Simulation summary

- YRuAu (space group Imma): PBEsol density of states within about 0.2 eV of the Fermi energy 0.812 states/eV per atom
- MgCO3 (space group P321), -2% uniaxial strain along [0001]: PBEsol energy relative to the unstrained structure 1.927 meV per atom, uniaxial stress σ (positive in tension) -2.916 GPa
- ScNiRhSn (space group F-43m): r2SCAN reflectance at a wavelength of 450 nm 45 %, reflectance at a wavelength of 550 nm 45 %, reflectance at a wavelength of 633 nm 43 %, reflectance at a wavelength of 650 nm 43 %
- Y14Ge4O29F5 (space group P1): r2SCAN E_VBM − E_VBM(opposite spin) 0.23 eV, conduction band edge splitting ΔEc between spin channels 4.09 eV
- Tl2HgUI6 (space group P1): r²SCAN+U hole effective mass at 17° from [1−11] 2.6 m_0, hole effective mass at 14° from [011] 5.5 m_0, hole effective mass at 10° from [10−1] 8.4 m_0
- aluminum nitride (space group Fm-3m), +1.6% uniaxial strain along [111]: PBE0 theoretical VBM–CBM gap 6.5 eV [experimental value: AlN (phase not stated): band gap 6.0 eV (gate dielectric)]
- RbKSiSe2S (space group C2/m): r²SCAN+rVV10 electron band mass 0.94 m_0
- HfGa2 (space group I4_1/amd), n-type carriers: HSE06 with spin–orbit coupling thermopower S with 1e+18 carriers/cm³ at 900 K 12 μV K⁻¹, thermopower S with 1e+19 carriers/cm³ at 900 K 12 μV K⁻¹, thermopower S with 1e+20 carriers/cm³ at 900 K 12 μV K⁻¹, thermopower S with 1e+21 carriers/cm³ at 900 K 15 μV K⁻¹
- N-Nb2O5 (space group C2/m), O vacancy, site 4i at 0.3 0 0.78: r²SCAN with HSE06 band edges (remark: further charges may be stable; By its imaginary polar vibration the perfect crystal would distort at 0 K, and these numbers are for the undistorted form) 0–0 transition energy for hole capture starting from charge state +1 2.30 eV, reorganisation energy λ for hole capture by a centre of charge +1 0.95 eV, mean phonon energy of the q → q + 1 hole-capture transition with q = +1 80 meV, Huang–Rhys factor (lower bound) for hole capture in the +1 charge state 11.8, free-to-bound emission peak (radiative hole capture, initial q = +1) 1.35 eV
- Cu2MgSiTe4 (space group I-42m): HSE06 with spin–orbit coupling intrinsic thermopower at 900 K with a scattering rate proportional to the density of states -34 μV K⁻¹
- Ca2TaPt4Ga3 (space group P-4m2): r2SCAN E_form -0.9 eV atom⁻¹
- ordered CaBr0.5Cl1.5 (space group R-3m): r²SCAN+rVV10 EFG tensor eigenvalue Vzz for Br -1.13 ×10²¹ V/m², EFG asymmetry parameter η at the Br site 0.00, abs(CQ) for Br 8.45 MHz, highest NQR transition frequency for Br 4.22 MHz, EFG tensor eigenvalue Vzz for Cl -1.99 ×10²¹ V/m², EFG asymmetry parameter η at the Cl site 0.24
- Bi3AlSe6 (space group Cmc21): r²SCAN+rVV10 avg. Bader vol. (Bi) 23.9 Å3, avg. Bader vol. (Al) 6.5 Å3, avg. Bader vol. (Se) 33.1 Å3
- ZrGa3Al2 (space group Cmmm): r2SCAN L* (CIELAB colour) 82, a* 1, b* value -4, C*ab 4
- Hf3Rh4Si4 (space group Immm): r2SCAN average formation energy E_f for a vacancy set 2.03 eV
- SiNF (space group Pmn21): r²SCAN+rVV10 hole effective mass along the c axis 0.59 m_0, b-axis hole effective mass 3.7 m_0, mh* along a 6.9 m_0